Computed values

ZB InAs, chlorine-for-arsenic substitution (Cl_As), 1 in every 16 substituted | r²SCAN | theoretical gap between the highest occupied and lowest unoccupied levels 0.000 eV
GaAl₃Sb₃As (space group Pmm2), under biaxial strain of -1.5% in the (100) plane | revTPSS | theoretical E_g (direct) 0.542 eV
Y2Pd5Pt (space group Pbam) | r²SCAN | reflectance at 450 nm 59 % | reflectance at 550 nm 51 % | reflectance at 633 nm 45 % | reflectance at 650 nm 44 %
Ba-Pt-Sn compound BaPtSn₃ (space group I4mm), (101)-oriented surface, terminated by a half-occupied layer of Ba over Sn and Sn | r²SCAN | WF 2.82 eV
CaB3O5(OH) (space group Pna21) | r²SCAN | zz component of the Ca electric-field-gradient tensor in its principal axis system 3.88 ×10²¹ V/m² | η of the EFG at Ca 0.37 | magnitude of the Ca quadrupole coupling constant 3.83 MHz | highest Ca NQR frequency 0.809 MHz | zz component of the H electric-field-gradient tensor in its principal axis system 3.79 ×10²¹ V/m² | η of the EFG at H 0.07
CdAl₄P₄Se (space group R3m) | PET-OMAD-S (machine-learned potential) (remark: without LO-TO splitting) | highest-frequency Γ mode without LO–TO splitting 446 1/cm
amorphous Si₀.₇₇Ca₀.₂₃Ox | r²SCAN+rVV10 (remark: a learned potential made the glass) | electronic contribution to the dielectric constant 2.38 | static dielectric constant 5.65
Sn-Ni compound SnNi₃ (space group I4/mmm) | r²SCAN | formation energy -0.10 eV per atom; vs observed: SnNi3 (MgCd3 type, P63/mmc): formation enthalpy = -24.6 kcal/mol (298 K)